compound & space group & method & remark & result & observed \\
\hline
Mo2C & Pbcn & DFT (r2SCAN) & - & distance to the convex hull 0.0 meV atom⁻¹; cohesive energy of the solid 6.42 eV atom⁻¹; total DOS at the Fermi energy 0.51 per eV per atom; unrenormalized Sommerfeld coefficient γ$_0$ 3.63 mJ/(mol K²); mass density 9.09 g/cm³ & Sommerfeld coefficient = 3.41 mJ/(mol K²) for MoC0.5 (α-Mo2C, orthorhombic, carbon ordered, low-temperature heat capacity), density = 9.06 g/cm³ (α, orthorhombic, X-ray density); Mo2C (β, hexagonal, P63/mmc): cohesive energy = 7.18 eV per atom (atomization energy from thermochemical data at 298 K) \\
Ba4Pt & P2/m & r2SCAN+rVV10 & - & distance to the convex hull 0.0 meV atom⁻¹; cohesive energy of the solid 3.44 eV atom⁻¹; total DOS at the Fermi energy 0.50 per eV per atom; unrenormalized Sommerfeld coefficient γ$_0$ 5.85 mJ/(mol K²); mass density 4.72 g/cm³; formation energy with SOC -0.411 eV atom⁻¹ & - \\
KHgZnF6 & P-31c & DFT (r2SCAN) & - & distance to the convex hull 75 meV atom⁻¹; cohesive energy of the solid 2.98 eV atom⁻¹; total DOS at the Fermi energy 0.49 per eV per atom; unrenormalized Sommerfeld coefficient γ$_0$ 10.44 mJ/(mol K²); mass density 4.58 g/cm³; formation energy with SOC -2.083 eV atom⁻¹ & - \\
Au$_{15}$Pd$_2$Sr$_2$ & R$\bar{3}$m & DFT (r2SCAN) & - & distance to the convex hull 23 meV atom⁻¹; cohesive energy of the solid 3.64 eV atom⁻¹; total DOS at the Fermi energy 0.30 per eV per atom; unrenormalized Sommerfeld coefficient γ$_0$ 13.3 mJ/(mol K²); mass density 14.9 g/cm³; formation energy with SOC -0.326 eV atom⁻¹ & - \\
AuSc4TeSe2 & P2/m & DFT (r2SCAN) & - & distance to the convex hull 80 meV atom⁻¹; cohesive energy of the solid 4.76 eV atom⁻¹; total DOS at the Fermi energy 0.58 per eV per atom; unrenormalized Sommerfeld coefficient γ$_0$ 10.88 mJ/(mol K²); mass density 6.25 g/cm³; formation energy with SOC -1.411 eV atom⁻¹ & - \\
ScCu8 & I4/mmm & DFT (r2SCAN) & - & distance to the convex hull 90 meV atom⁻¹; cohesive energy of the solid 3.93 eV atom⁻¹; total DOS at the Fermi energy 0.36 per eV per atom; unrenormalized Sommerfeld coefficient γ$_0$ 7.65 mJ/(mol K²); mass density 8.14 g/cm³ & - \\
CaZrZn & I4/mmm & DFT (r2SCAN) & - & distance to the convex hull 107 meV atom⁻¹; cohesive energy of the solid 3.19 eV atom⁻¹; total DOS at the Fermi energy 0.75 per eV per atom; unrenormalized Sommerfeld coefficient γ$_0$ 5.28 mJ/(mol K²); mass density 4.36 g/cm³ & - \\
La$_5$NSe$_4$ & I4/mmm & r2SCAN+rVV10 & - & distance to the convex hull 83 meV atom⁻¹; cohesive energy of the solid 5.73 eV atom⁻¹; total DOS at the Fermi energy 0.46 per eV per atom; unrenormalized Sommerfeld coefficient γ$_0$ 10.9 mJ/(mol K²); mass density 6.44 g/cm³ & - \\
Mg2ZnAl & Pmmm & DFT (r2SCAN) & - & distance to the convex hull 66 meV atom⁻¹; cohesive energy of the solid 2.13 eV atom⁻¹; total DOS at the Fermi energy 0.33 per eV per atom; unrenormalized Sommerfeld coefficient γ$_0$ 3.08 mJ/(mol K²); mass density 3.22 g/cm³ & - \\
P$_2$Sc$_3$Se & P6$_3$/mmc & DFT (r2SCAN) & - & distance to the convex hull 0.0 meV atom⁻¹; cohesive energy of the solid 5.39 eV atom⁻¹; total DOS at the Fermi energy 0.25 per eV per atom; unrenormalized Sommerfeld coefficient γ$_0$ 3.60 mJ/(mol K²); mass density 3.94 g/cm³ & - \\
IrMn$_3$Nb$_2$ & P6$_3$/mmc & DFT (r2SCAN) & - & distance to the convex hull 5 meV atom⁻¹; cohesive energy of the solid 5.24 eV atom⁻¹; total DOS at the Fermi energy 0.64 per eV per atom; unrenormalized Sommerfeld coefficient γ$_0$ 9.06 mJ/(mol K²); mass density 10.1 g/cm³; formation energy with SOC -0.298 eV atom⁻¹ & - \\
Au$_5$Tb$_3$Zn & Cmcm & DFT (r2SCAN) & 4f levels left out & distance to the convex hull 4 meV atom⁻¹; total DOS at the Fermi energy 0.64 per eV per atom; unrenormalized Sommerfeld coefficient γ$_0$ 13.50 mJ/(mol K²); mass density 13.64 g/cm³; formation energy with SOC -0.884 eV atom⁻¹ & - \\
As$_3$C$_3$Hf$_4$Ta$_2$ & C2/c & DFT (r2SCAN) & - & distance to the convex hull 14 meV atom⁻¹; cohesive energy of the solid 7.06 eV atom⁻¹; total DOS at the Fermi energy 0.25 per eV per atom; unrenormalized Sommerfeld coefficient γ$_0$ 7.0 mJ/(mol K²); mass density 12.19 g/cm³; formation energy with SOC -0.987 eV atom⁻¹ & - \\
Hf2MnFeIr2Al2 & P-4m2 & DFT (r2SCAN) & - & distance to the convex hull 60 meV atom⁻¹; cohesive energy of the solid 5.96 eV atom⁻¹; total DOS at the Fermi energy 0.59 per eV per atom; unrenormalized Sommerfeld coefficient γ$_0$ 11.04 mJ/(mol K²); mass density 12.25 g/cm³; formation energy with SOC -0.705 eV atom⁻¹ & - \\
Pt3Al2 & P-3m1 & DFT (r2SCAN) & - & distance to the convex hull 70 meV atom⁻¹; cohesive energy of the solid 5.77 eV atom⁻¹; total DOS at the Fermi energy 0.60 per eV per atom; unrenormalized Sommerfeld coefficient γ$_0$ 7.10 mJ/(mol K²); mass density 13.7 g/cm³; formation energy with SOC -0.883 eV atom⁻¹ & - \\
Cl$_2$F$_8$K & I422 & DFT (r2SCAN) & - & distance to the convex hull 70 meV atom⁻¹; cohesive energy of the solid 2.03 eV atom⁻¹; total DOS at the Fermi energy 1.01 per eV per atom; unrenormalized Sommerfeld coefficient γ$_0$ 26.3 mJ/(mol K²); mass density 2.21 g/cm³ & - \\